First-principles data

r2SCAN gives triclinic Mo2W4V (P-1) a DOS at E_F with SOC of 0.40 per eV per atom.
r2SCAN predicts that BaCaAuSi3 (Fmmm) has a DOS at E_F with SOC of 0.15 per eV per atom.